Calculated properties

Crystal	Space group	Method	Result
Rh₂HfIn	#139	r²SCAN	unit-cell volume 132.7 Å³; number of atoms in the cell 8
MnFe₄SiB₂	#140	r²SCAN	unit-cell volume (Z = 4) 315.8 Å³; volume per atom 9.870 Å³
tetragonal GeP	I4mm	GGA-PBEsol	unit-cell volume (4 atoms) 69.74 Å³; volume per atom 17.43 Å³
SbGaSe₂Te	#160	r²SCAN+D3(BJ)	unit-cell volume (hexagonal axes, 30 atoms) 776.1 Å³
ErRuNiSi2	I-4m2	GGA-PBE	unit-cell volume (Z = 2) 158.2 Å³; volume per atom 15.82 Å³
Ca₄PAsBr₂	#10	r²SCAN	unit-cell volume (8 atoms) 221.8 Å³; volume per atom 27.73 Å³
ScPtCuIn	#216	optB88-vdW	unit-cell volume (Z = 4) 279.6 Å³; volume per atom 17.47 Å³
B2 CoAl	Pm-3m	GGA-PBEsol	unit-cell volume (Z = 1) 22.49 Å³; volume per atom 11.24 Å³
KTlO₂	#166	r²SCAN+rVV10	unit-cell volume (hexagonal axes) 185.6 Å³; number of atoms in the cell 12
LiVF₆	#225	DFT-LDA	unit-cell volume 403.5 Å³; number of atoms in the cell 32
TiIr₈	#139	r²SCAN	unit-cell volume (Z = 2) 256.7 Å³
La₂O(CN₂)₂	#15	r²SCAN+rVV10	unit-cell volume (Z = 4) 494.3 Å³